ZnBaP2O7 in P-1, zinc-site vacancy (V_{Zn}); HSE06 hybrid DFT (remark: further charges may be stable); ε(+2/0) − Ev 1.03 eV; Ec − ε(+2/0) 5.48 eV; ε(0/−1) − Ev 1.47 eV; Ec − ε(0/−1) 5.04 eV; ε(−1/−2) − Ev 1.66 eV; Ec − ε(−1/−2) 4.85 eV
PuCd2MgO6 in R3; r2SCAN meta-GGA; hole eff. mass (ab plane) 4.6 m₀
Sn2NpTlCl8 in P-1; r2SCAN+rVV10; absolute value of the spin moment μS at the Np site (SOC included) 3.55 Bohr magnetons; total spin moment (SOC included) 3.88 μB per formula unit
ordered InGaTe1.5S1.5 in Cm; rev-vdW-DF2; formation energy per atom -0.43 eV/atom